Calculated properties

UMo6S8 (R-3) was studied in r2SCAN, where its average Bader charge of U equals 2.06 e, its average Bader charge of Mo equals 0.97 e and its average Bader charge of S equals -0.99 e.
CrFSb2 (I4/mmm) was studied in r2SCAN, where its average Bader charge of Cr equals 0.75 e, its average Bader charge of Sb equals 0.05 e and its average Bader charge of F equals -0.85 e.
Within r2SCAN, Ag4Au3Pd2 (C2/m) is found to have an average Bader charge of Pd of -0.05 e, an average Bader charge of Ag of 0.19 e and an average Bader charge of Au of -0.22 e.
RhSbSe (P2_13) was studied in r2SCAN, where its average Bader charge of Rh equals -0.19 e, its average Bader charge of Sb equals 0.66 e and its average Bader charge of Se equals -0.47 e.
Ba3O7Ta2 (Cmmm) was studied in r2SCAN+rVV10, where its average Bader charge of Ba equals 1.38 e, its average Bader charge of Ta equals 2.75 e and its average Bader charge of O equals -1.38 e.
Mg5Au (Cmcm) was studied in r2SCAN, where its average Bader charge of Mg equals 0.71 e and its average Bader charge of Au equals -3.53 e.
BaCuPtSb2 (P4/nmm) was studied in r2SCAN, where its average Bader charge of Ba equals 1.30 e, its average Bader charge of Pt equals -1.10 e, its average Bader charge of Cu equals -0.06 e and its average Bader charge of Sb equals -0.07 e.
Hf3N4Zr (P6_3/mmc) was studied in r2SCAN, where its average Bader charge of Hf equals 2.08 e, its average Bader charge of Zr equals 1.67 e and its average Bader charge of N equals -1.98 e.
Ba3Zn2Sn3 (Cmcm) was studied in r2SCAN, where its average Bader charge of Ba equals 1.22 e, its average Bader charge of Zn equals -0.30 e and its average Bader charge of Sn equals -1.03 e.
Cu2P2Th (P-3m1) was studied in r2SCAN, where its average Bader charge of Th equals 1.97 e, its average Bader charge of Cu equals 0.25 e and its average Bader charge of P equals -1.23 e.
Within r2SCAN, CrGaRh6 (P4/mmm) is found to have an average Bader charge of Cr of 1.05 e, an average Bader charge of Rh of -0.28 e and an average Bader charge of Ga of 0.66 e.
CuLa2Pd4Si3 (P-4m2) was studied in r2SCAN, where its average Bader charge of La equals 1.62 e, its average Bader charge of Pd equals -0.91 e, its average Bader charge of Cu equals -0.02 e and its average Bader charge of Si equals 0.14 e.
FeMnV2 (Fm-3m) was studied in r2SCAN, where its average Bader charge of V equals 0.68 e, its average Bader charge of Mn equals -0.59 e and its average Bader charge of Fe equals -0.76 e.
Zr6PtBi2 (P-62m) was studied in r2SCAN, where its average Bader charge of Zr equals 1.03 e, its average Bader charge of Pt equals -2.71 e and its average Bader charge of Bi equals -1.73 e.
Within r2SCAN+rVV10, Cl4CuGaTe4 (P2_1/c) is found to have an average Bader charge of Cu of 0.29 e, an average Bader charge of Ga of 1.64 e, an average Bader charge of Te of 0.12 e and an average Bader charge of Cl of -0.61 e.
BaP3 (C2/m) was studied in r2SCAN, where its average Bader charge of Ba equals 1.37 e and its average Bader charge of P equals -0.46 e.
NiPdRh (Pmm2) was studied in r2SCAN, where its average Bader charge of Ni equals 0.21 e, its average Bader charge of Rh equals -0.05 e and its average Bader charge of Pd equals -0.15 e.
Within r2SCAN+U+rVV10, RbKFeCl4 (P21) is found to have an average Bader charge of Rb of 0.88 e, an average Bader charge of K of 0.86 e, an average Bader charge of Fe of 1.29 e and an average Bader charge of Cl of -0.76 e.
Within r2SCAN, CCaGeY2 (P4/mmm) is found to have an average Bader charge of Ca of 1.32 e, an average Bader charge of Y of 1.66 e, an average Bader charge of Ge of -2.31 e and an average Bader charge of C of -2.34 e.
Within r2SCAN, AuSb2As (Cm) is found to have an average Bader charge of Au of -0.49 e, an average Bader charge of Sb of 0.42 e and an average Bader charge of As of -0.34 e.
Within r2SCAN, Y2Ni3P4 (P-4m2) is found to have an average Bader charge of Y of 1.76 e, an average Bader charge of Ni of -0.09 e and an average Bader charge of P of -0.81 e.
InScY (P6_3/mmc) was studied in r2SCAN, where its average Bader charge of Y equals 1.23 e, its average Bader charge of Sc equals 1.21 e and its average Bader charge of In equals -2.44 e.
Hf2In2NTi4 (I4/mmm) was studied in r2SCAN, where its average Bader charge of Hf equals 0.65 e, its average Bader charge of Ti equals 0.92 e, its average Bader charge of In equals -1.48 e and its average Bader charge of N equals -2.03 e.
Within r2SCAN+U, CaWSbO6 (C2/c) is found to have an average Bader charge of Ca of 1.69 e, an average Bader charge of W of 2.90 e, an average Bader charge of Sb of 3.03 e and an average Bader charge of O of -1.27 e.
Ca5Te4S (Immm) was studied in r2SCAN+rVV10, where its average Bader charge of Ca equals 1.48 e, its average Bader charge of Te equals -1.47 e and its average Bader charge of S equals -1.56 e.
Within r2SCAN+U+rVV10, AgCl8Fe2Sr (C2/m) is found to have an average Bader charge of Ag of 0.65 e, an average Bader charge of Sr of 1.65 e, an average Bader charge of Fe of 1.47 e and an average Bader charge of Cl of -0.66 e.
Within r2SCAN, AlNi8P2 (Immm) is found to have an average Bader charge of Ni of -0.17 e, an average Bader charge of Al of 2.07 e and an average Bader charge of P of -0.37 e.
Ag2CaGaZn (Imm2) was studied in r2SCAN, where its average Bader charge of Ca equals 1.43 e, its average Bader charge of Ag equals -0.55 e, its average Bader charge of Zn equals -0.24 e and its average Bader charge of Ga equals -0.10 e.
In2Mg3Zn (P4/mmm) was studied in r2SCAN, where its average Bader charge of Mg equals 1.45 e, its average Bader charge of Zn equals -1.80 e and its average Bader charge of In equals -1.28 e.
Within r2SCAN+rVV10, AsSb3Se6 (P2_1/m) is found to have an average Bader charge of Sb of 1.00 e, an average Bader charge of As of 0.58 e and an average Bader charge of Se of -0.60 e.
Al5Ga8Zn (I-4) was studied in r2SCAN, where its average Bader charge of Zn equals 0.07 e, its average Bader charge of Ga equals -0.58 e and its average Bader charge of Al equals 0.92 e.
C8H6BCl2N (P-1) was studied in r2SCAN+rVV10, where its average Bader charge of C equals -0.05 e, its average Bader charge of H equals 0.08 e, its average Bader charge of B equals 2.07 e, its average Bader charge of N equals -1.59 e and its average Bader charge of Cl equals -0.29 e.